## SrAg2HfF8 in #47
r²SCAN results
shear elastic modulus: 23.4 GPa
elastic modulus: 63.4 GPa
Poisson's ratio σ: 0.36
volumetric mass density: 6.03 g/cc
hydrostatic bulk modulus: 72.8 GPa
universal elastic anisotropy index: 0.84

## CsBaVF6 in #74
r2SCAN+U results
net magnetization: 0.00 μB per atom

## AlMnSb2O8 in #65
r²SCAN results
net magnetization: 0.33 μB per atom

## Sr3Mg2Cu2As4 in P-3m1, at 300 K
r²SCAN results
100 × F_cubic/F_harmonic at classical thermal displacements: 20
percentage contribution of four-phonon processes to the scattering of heat-carrying phonons: 7
coherence contribution to lattice thermal conductivity in percent: 4

## SrZnSi in P63/mmc, electrons
r2SCAN + spin-orbit coupling results
remark: The undoped crystal's own electrons and holes change the coefficient by 10 μV/K or more up to 10²¹ per cm³ at 300 K, up to 10²¹ at 600 K and up to 10²¹ at 900 K, and the second set's often at heavier doping and lower temperature too. Those values hang on the overlap, and on giving electrons and holes the same relaxation time. r2SCAN can close a real gap. HSE06 gives these bands no gap
peak relaxation-time-normalized power factor at 600 K: 5.0 ×10¹⁰ W/(m K² s)
peak relaxation-time-normalized power factor at 900 K: 8.5 ×10¹⁰ W/(m K² s)

## Y6In2O in #225
r²SCAN results
shear elastic modulus: 32.2 GPa
elastic modulus: 83.0 GPa
Poisson's ratio σ: 0.29
volumetric mass density: 5.67 g/cc
hydrostatic bulk modulus: 65.3 GPa
universal elastic anisotropy index: 0.46

## LaRhPd2Al4 in R-3m
r²SCAN results
principal EFG component Vzz at the Pd site: -1.73 ×10²¹ V/m²
EFG asymmetry (Pd): 0.00
unsigned quadrupole coupling constant (QCC) of Pd: 27.6 MHz
frequency of the uppermost Pd NQR line: 8.29 MHz

## YZrNi2P2 in P63/mmc
r²SCAN results
resistivity–mean free path product along the worst axis: 36.7 ×10⁻¹⁶ Ω m²

## Ba2Sc2(B2O5)(BO3)2 in #15, Mg_Sc defect, site 4a at 0 0 0
r2SCAN with HSE06 band edges results
remark: further charges may be stable
zero-phonon line energy E_ZPL for capture of an electron by the defect with charge 0: 3.97 eV
structural relaxation energy after a defect of charge 0 captures an electron: 1.33 eV
average phonon energy for electron capture in charge state 0: 91 meV
classical NMP barrier (e⁻ capture, initial charge state 0): 1.32 eV
PL peak position for radiative electron capture by the 0 charge state: 2.65 eV
emission linewidth at room temperature for electron capture by the 0 charge state: 0.84 eV

## MgCdSi2P4 in I-4
HSE results
calculated bandgap energy: 2.12 eV

## Ca2Hg in #62, (010) surface plane
r²SCAN results
surface formation energy: 0.59 J/m^2

## Y2MgPd4Ga3 in #115
r²SCAN results
electronic DOS at the Fermi energy: 0.51 per eV per atom

## ErNiSi3 in Cmmm
r²SCAN results
Er root mean square displacement (1D RMSD) at 298 K: 0.064 Å
Ni root mean square displacement (1D RMSD) at 298 K: 0.065 Å
Si root mean square displacement (1D RMSD) at 298 K: 0.077 Å

## NiCo4VS8 in #160
r²SCAN results
shear elastic modulus: 65.2 GPa
elastic modulus: 166 GPa
Poisson's ratio σ: 0.28
volumetric mass density: 4.75 g/cc
hydrostatic bulk modulus: 123 GPa
universal elastic anisotropy index: 0.03

## rocksaline MgWN2
r2SCAN+SOC results
calculated direct band gap: 1.684 eV

## CoGa2Al in Cmcm
r²SCAN results
450 nm reflectance: 55 %
550 nm reflectance: 54 %
633 nm reflectance: 54 %
650 nm reflectance: 55 %

## CaZnGe in P63/mmc
r2SCAN + spin-orbit coupling results
remark: The undoped crystal's own electrons and holes change the coefficient by 10 μV/K or more up to 10²⁰ per cm³ at 300 K, up to 10²⁰ at 600 K and up to 10²⁰ at 900 K, and the second set's often at heavier doping and lower temperature too. Those values, of which some even have their sign reversed, hang on the overlap, and on giving electrons and holes the same relaxation time. r2SCAN can close a real gap. HSE06 gives these bands no gap
intrinsic thermopower at room temperature with a scattering rate proportional to the density of states: 104 μV K⁻¹
intrinsic thermopower at 600 K with a scattering rate proportional to the density of states: 84 μV K⁻¹
intrinsic thermopower at 900 K with a scattering rate proportional to the density of states: 66 μV K⁻¹

## RhIr3 in #139
r²SCAN results
volumetric mass density: 20.06 g/cc
energy relative to the most stable decomposition products: 2 meV per atom
cohesive energy Ec: 6.72 eV atom⁻¹
D(EF): 0.92 per eV per atom

## LaIrZnGe2 in #119
r²SCAN results
resistivity–mean free path product along the worst axis: 22.2 ×10⁻¹⁶ Ω m²

## M-fergusonite SmNbO4, hole transport
HSE results
peak relaxation-time-normalized power factor at room temperature: 12 ×10¹⁰ W/(m K² s)
peak relaxation-time-normalized power factor at 600 K: 26 ×10¹⁰ W/(m K² s)
peak relaxation-time-normalized power factor at 900 K: 34 ×10¹⁰ W/(m K² s)

## fcc Al(110)/cubic Na2S(110) contact, coincidence cell 3
r2SCAN+rVV10 with HSE06 band edges results
remark: this method failed a lab check: a barrier's change between two metals on one substrate
electron injection barrier: 0.461 eV
hole injection barrier: 3.12 eV

## AcGaF6 in R-3m
r²SCAN results
bulk modulus B0: 111 GPa

## Pd2AuTe6 in P-31c
WC results
remark: doubtful: it includes the strain energy of another functional's geometry
ΔE relative to the P-31m ordered structure (67% unlike pairs): 2.456 meV per atom

## Nb4SiC3 in #194
r2SCAN with the coupling to phonons results
r2SCAN Sommerfeld coefficient: 14.55 mJ/(mol K²)

## Ag2Cu7 in #148, Au_Cu defect (next to 6 Ag and 6 Cu), 1 in 28
GGA-PBEsol results
substitutional energy: 0.02 eV

## hexagonal ZnO(10-10)/rock-salt CdO(100) junction
r2SCAN+rVV10 results
work of separation: 1.25 J/m^2
shortest interfacial contact distance: 2.10 Å
interface dipole barrier: 1.33 eV

## In2GaN3 in #164
r²SCAN results
wavenumber of the lowest-lying optical phonon at the Brillouin zone centre (negative if imaginary): 81.07 1/cm
mean κ_lat (T = 300 K): 4.354 W/m·K
in-plane (⊥ c) lattice thermal conductivity at room temperature: 4.215 W/m·K
c-axis lattice thermal conductivity at room temperature: 4.632 W/m·K
lattice thermal conductivity (κxx + κyy + κzz)/3 at room temperature with one isotope per element: 4.359 W/m·K

## a-Ta2O5
r2SCAN+rVV10 results
remark: a learned potential made the glass; this method failed its lab check; its conductivities tend to be low
diffuson thermal conductivity (Allen-Feldman) at room temperature: 0.685 W/m·K
thermal diffusivity D at room temperature: 0.309 mm²/s

## W3NbC2Si2 in #156
PET-OMat-S (machine-learned potential) results
wavenumber of the lowest-lying optical phonon at the Brillouin zone centre (negative if imaginary): 70.79 1/cm

## Ca3Rh2As4 in #12
r²SCAN results
elastic constant C44: 10.0 GPa
elastic constant C55: 31.7 GPa
elastic constant C66: 37.9 GPa
elastic constant C15: 19.0 GPa
elastic constant C25: 3.2 GPa
elastic constant C35: 2.8 GPa

## L12 Pt3Ag in Pm-3m, (311) surface, 7.1 Å film
LDA results
remark: doubtful: it includes the strain energy of another functional's geometry
surface formation energy: 2.19 J/m^2

## CaY3Ag4 in #123
r²SCAN results
elastic constant C11: 91.1 GPa
elastic constant C12: 45.9 GPa
elastic constant C13: 46.0 GPa
elastic constant C33: 90.2 GPa
elastic constant C44: 28.2 GPa
elastic constant C66: 31.1 GPa